DFT results

| formula | space group | functional | result |
|---|---|---|---|
| orthorhombic AlSr3P3 | Cmce, #64 | r²SCAN+rVV10 | volume of the unit cell (Z = 8) 1484 Å³ |
| triclinic CeBN2 | P-1, #2 | r2SCAN | volume of the unit cell 294.5 Å³; number of formula units Z 6 |
| monoclinic YLaRbKTe3S | Pm, #6 | r2SCAN | volume of the unit cell 290.0 Å³; number of formula units Z 1 |
| cubic Pt3Ta | Pm-3m, #221 | r2SCAN | volume of the unit cell (4 atoms) 62.61 Å³; volume per atom 15.65 Å³ |